Computed values

r²SCAN+U gives SrZnCo2F8 [P2/m] an absolute value of the nuclear quadrupole coupling constant of zinc of 7.98 MHz, a max. NQR freq. (Zn) of 2.29 MHz, a main component Vzz of the EFG tensor at Co of 7.69 ×10²¹ V/m², a quadrupole asymmetry parameter for cobalt of 0.97, an absolute value of the nuclear quadrupole coupling constant of cobalt of 78.1 MHz and a max. NQR freq. (Co) of 15.0 MHz.
DFT-r2SCAN gives GaIr4La2Si3 [P-4m2, no. 115] an absolute value of the nuclear quadrupole coupling constant of gallium of 10.1 MHz and a max. NQR freq. (Ga) of 5.04 MHz.
r²SCAN+U gives Ca2CoB2O6 [C2/m, no. 12] an absolute value of the nuclear quadrupole coupling constant of cobalt of 109 MHz, a max. NQR freq. (Co) of 22.3 MHz, a main component Vzz of the EFG tensor at B of 2.68 ×10²¹ V/m², a quadrupole asymmetry parameter for boron of 0.07, an absolute value of the nuclear quadrupole coupling constant of boron of 2.63 MHz and a max. NQR freq. (B) of 1.32 MHz.
DFT-r2SCAN predicts that SrMgSnP2O8 [P-1, no. 2] has an absolute value of the nuclear quadrupole coupling constant of magnesium of 10.4 MHz, a max. NQR freq. (Mg) of 2.95 MHz, a main component Vzz of the EFG tensor at Sn of -25.1 ×10²¹ V/m² and a quadrupole asymmetry parameter for tin of 0.18.